DFT results

Crystal; Space group; Method; Result
orthorhombic TiTa2P; Cmcm, #63; r2SCAN; "bare Drude plasma energy 3.77 eV; lowest of the three principal unscreened plasma energies 3.71 eV; lowest plasmon frequency 20.87 eV; total solar absorptance of an opaque surface 44 %; daylight transmission at 10 nm thickness 21 %; energy width ΔE of the hyperbolic window 0.00 eV"
orthorhombic SrPtSn2; Cmcm, #63; r2SCAN; "bare Drude plasma energy 4.40 eV; lowest of the three principal unscreened plasma energies 3.43 eV; lowest plasmon frequency 12.10 eV; total solar absorptance of an opaque surface 46 %; daylight transmission at 10 nm thickness 32 %; energy width ΔE of the hyperbolic window 0.00 eV"
MgRh4Sn2; R-3m; r2SCAN; "bare Drude plasma energy 5.22 eV; lowest of the three principal unscreened plasma energies 5.07 eV; lowest plasmon frequency 17.27 eV; Q_LSP (−ε′/ε″) at 633 nm 0.31; total solar absorptance of an opaque surface 43 %; daylight transmission at 10 nm thickness 32 %"
tetragonal Ta8Tc; I4/mmm, #139; r2SCAN; "bare Drude plasma energy 6.16 eV; lowest of the three principal unscreened plasma energies 5.30 eV; lowest plasmon frequency 22.18 eV; total solar absorptance of an opaque surface 36 %; daylight transmission at 10 nm thickness 25 %; energy width ΔE of the hyperbolic window 0.00 eV"